First-principles data

Within r2SCAN+rVV10, C10H4F4O2 (P-1) is found to have a number of electrons in occupied 2p states per C atom of 2.5, an occupied C 2p band center relative to the valence band maximum of -4.56 eV, a number of electrons in occupied 1s states per H atom of 0.5, an occupied H 1s band center relative to the valence band maximum of -7.48 eV, a number of electrons in occupied 2p states per O atom of 4.7 and an occupied O 2p band center relative to the valence band maximum of -4.07 eV.
Tl2NiPu3O12 (P-1) was studied in r2SCAN+U, where its number of electrons in occupied 6s states per Tl atom equals 1.8, its occupied Tl 6s band center relative to the valence band maximum equals -3.40 eV, its number of electrons in occupied 6p states per Tl atom equals 0.3, its occupied Tl 6p band center relative to the valence band maximum equals -2.95 eV, its number of electrons in occupied 3d states per Ni atom equals 8.1 and its occupied Ni 3d band center relative to the valence band maximum equals -3.14 eV.
Within DFT-r2SCAN, CaAuInGa (Cmc21) is found to have a number of electrons in occupied 5d states per Au atom of 9.6, an Au 5d-band center vs. E_F (occupied states) of -5.15 eV, a number of electrons in occupied 5s states per In atom of 1.3, an In 5s-band center vs. E_F (occupied states) of -5.75 eV, a number of electrons in occupied 5p states per In atom of 2.5 and an In 5p-band center vs. E_F (occupied states) of -2.93 eV.
NaGdRhH6 (F-43m) was studied in DFT-r2SCAN, where its number of electrons in occupied 1s states per H atom equals 1.2 and its H 1s-band center vs. E_F (occupied states) equals -5.94 eV.
Within DFT-r2SCAN, MnAu4 (Immm) is found to have a number of electrons in occupied 3d states per Mn atom of 5.5, a Mn 3d-band center vs. E_F (occupied states) of -3.41 eV, a number of electrons in occupied 5d states per Au atom of 9.7 and an Au 5d-band center vs. E_F (occupied states) of -4.55 eV.
Er3Si3O10F (P21/c) was studied in DFT-r2SCAN, where its number of electrons in occupied 5d states per Er atom equals 1.1, its occupied Er 5d band center relative to the valence band maximum equals -3.00 eV, its number of electrons in occupied 3p states per Si atom equals 0.9, its occupied Si 3p band center relative to the valence band maximum equals -4.01 eV, its number of electrons in occupied 2p states per O atom equals 5.1 and its occupied O 2p band center relative to the valence band maximum equals -2.32 eV.
Within r2SCAN+rVV10, C16H13ClO2 (P21) is found to have a number of electrons in occupied 2p states per C atom of 2.8, an occupied C 2p band center relative to the valence band maximum of -5.07 eV, a number of electrons in occupied 1s states per H atom of 0.7, an occupied H 1s band center relative to the valence band maximum of -5.91 eV, a number of electrons in occupied 2p states per O atom of 4.4 and an occupied O 2p band center relative to the valence band maximum of -3.83 eV.
Within DFT-r2SCAN, LaYRu2Sn2 (Cm) is found to have a number of electrons in occupied 4d states per Ru atom of 7.5, a Ru 4d-band center vs. E_F (occupied states) of -1.88 eV, a number of electrons in occupied 5s states per Sn atom of 1.4, a Sn 5s-band center vs. E_F (occupied states) of -7.66 eV, a number of electrons in occupied 5p states per Sn atom of 2.7 and a Sn 5p-band center vs. E_F (occupied states) of -2.67 eV.
Within r2SCAN+U, CoTe2O5 (Pbcn) is found to have a number of electrons in occupied 3d states per Co atom of 7.2, an occupied Co 3d band center relative to the valence band maximum of -2.87 eV, a number of electrons in occupied 5s states per Te atom of 1.4, an occupied Te 5s band center relative to the valence band maximum of -8.90 eV, a number of electrons in occupied 5p states per Te atom of 1.9 and an occupied Te 5p band center relative to the valence band maximum of -5.18 eV.
CaSnF6 (R-3) was studied in DFT-r2SCAN, where its number of electrons in occupied 5s states per Sn atom equals 0.5, its occupied Sn 5s band center relative to the valence band maximum equals -4.89 eV, its number of electrons in occupied 5p states per Sn atom equals 0.6, its occupied Sn 5p band center relative to the valence band maximum equals -2.55 eV, its number of electrons in occupied 2p states per F atom equals 5.7 and its occupied F 2p band center relative to the valence band maximum equals -0.96 eV.
Within DFT-r2SCAN, Ba2InGa3Ge4 (P-4m2) is found to have a number of electrons in occupied 5p states per Ba atom of 5.9, a Ba 5p-band center vs. E_F (occupied states) of -14.24 eV, a number of electrons in occupied 5s states per In atom of 1.2, an In 5s-band center vs. E_F (occupied states) of -5.76 eV, a number of electrons in occupied 5p states per In atom of 2.0 and an In 5p-band center vs. E_F (occupied states) of -4.37 eV.
Within r2SCAN+U, SrNi2(AsO4)2·2H2O (C2/m) is found to have a number of electrons in occupied 4p states per As atom of 1.2, an occupied As 4p band center relative to the valence band maximum of -4.83 eV, a number of electrons in occupied 2p states per O atom of 5.1 and an occupied O 2p band center relative to the valence band maximum of -3.13 eV.